First-principles data

formula, space group, method, result
Ta₄S (tantalum sulfide), #129, r2SCAN meta-GGA, cell volume V (Z = 2) 177.8 Å³; volume per atom 17.78 Å³
Cs₄Ag₃AuO₄ (cesium silver gold oxide), #42, r2SCAN+rVV10, cell volume V 1256 Å³; number of atoms in the cell 48; volume per atom 26.16 Å³
Sr₂AlAsO₆, #225, r2SCAN+D3(BJ)-ATM, cell volume V (40 atoms) 426.4 Å³
MnAsSe₄, #2, r2SCAN+rVV10, cell volume V 133.7 Å³; number of formula units Z 1
Al₃AsSb₂, #9, PET-OMat-S (machine-learned potential), cell volume V (24 atoms) 667.2 Å³
IrZn₂ intermetallic, #189, DFT (PBEsol), cell volume V 126.1 Å³; number of formula units Z 3
CaGaGe (calcium gallium germanide), #194, r2SCAN meta-GGA, cell volume V (Z = 4) 265.6 Å³
RbLiTeBr6, P312, WC, cell volume V (Z = 1) 326.7 Å³; volume per atom 36.30 Å³
K2AgZnF6, I4/m, r2SCAN+rVV10, cell volume V (Z = 2) 287.4 Å³; volume per atom 14.37 Å³
HfGeSi₄N₈, #6, r2SCAN meta-GGA, cell volume V 163.9 Å³; number of formula units Z 1
CdZn3Te4, P-43m, r2SCAN+rVV10, cell volume V 237.4 Å³; number of formula units Z 1
PbCdZnSe3, P3m1, PET-OMat-S (machine-learned potential), cell volume V 184.4 Å³; number of formula units Z 1
RbPrCdS₃ (rubidium praseodymium cadmium sulfide), #186, r2SCAN meta-GGA, cell volume V (12 atoms) 342.5 Å³
ZrPt2In, P4/mmm, r2SCAN meta-GGA, cell volume V (Z = 1) 72.89 Å³
Ga₆AlN₇ (gallium aluminum nitride), #12, DFT (PBE), cell volume V (Z = 2) 267.2 Å³
BaRu₂Sn₂ intermetallic, #70, r2SCAN meta-GGA, cell volume V 1010 Å³; number of atoms in the cell 40
B2 ScZn, -, r2SCAN meta-GGA, cell volume V 36.94 Å³; number of atoms in the cell 2
Zn4Be3Si3O13, P-43n, r2SCAN meta-GGA, cell volume V (46 atoms) 497.3 Å³
Pt₃Ag intermetallic, #187, PET-MAD-S 1.6 (machine-learned potential), cell volume V 63.32 Å³; number of formula units Z 1
Ga₅N₂P₃, #44, SOGGA, cell volume V 319.7 Å³; number of atoms in the cell 20
MgCd₃Zn₂Se₆ (magnesium cadmium zinc selenide), #156, WC, cell volume V 309.9 Å³; number of formula units Z 1; volume per atom 25.82 Å³
Sc2SbSe, Pnma, r2SCAN meta-GGA, cell volume V 374.3 Å³; number of atoms in the cell 16
As₂TeSe₂, #166, r2SCAN+rVV10, cell volume V (hexagonal axes) 369.6 Å³; number of formula units Z 3
ScPb2TaO6, Pmm2, DFT (PBEsol), cell volume V 135.7 Å³; number of formula units Z 1
K₂PdH₄ (potassium palladium hydride), #139, r2SCAN+rVV10, cell volume V 251.9 Å³; number of formula units Z 2; volume per atom 17.99 Å³
RuPt intermetallic, #129, DFT-LDA, cell volume V (4 atoms) 55.92 Å³
ThSi2-type YSi2, I41/amd, DFT (PBEsol), cell volume V 224.0 Å³; number of formula units Z 4
V₂GeN, #194, DFT (PBEsol), cell volume V 90.88 Å³; number of atoms in the cell 8
GaAlBi₂ intermetallic, #160, DFT (PBEsol), cell volume V (hexagonal axes) 382.7 Å³; number of formula units Z 3
ZrPtSi (zirconium platinum silicide), #62, PET-OMAD-S (machine-learned potential), cell volume V 192.6 Å³; number of atoms in the cell 12
SiCN2, Pmn21, DFT (PBEsol), cell volume V (Z = 2) 71.51 Å³
Ba₈Ni intermetallic, #187, r2SCAN meta-GGA, cell volume V (18 atoms) 1054 Å³